DFT results

Task: estimate the r2SCAN+rVV10 with HSE06 band edges result for Li on Ca's site in BaCaMgAsP [Cmc21] (in the growth that favours it most).
Answer: formation energy with Fermi level at valence band top (charge 0) 1.30 eV and formation energy with Fermi level at valence band top (charge -1) 1.33 eV

Q: What does r2SCAN+U give for Sm2Mo2O7 [I41/a]?
A: The bulk modulus is 195 GPa.

Q: What does r2SCAN+rVV10 with HSE06 band edges give for a Se vacancy in Al2Se2Te [I41md, tetragonal] (growth conditions most conducive to defect formation)?
A: The formation energy with Fermi level in mid gap is 1.74 eV.

Task: estimate the HSE06 result for CoO6OsSr [P312, trigonal].
Answer: sizes of the largest moments within atomic spheres (Os) 0.44 μB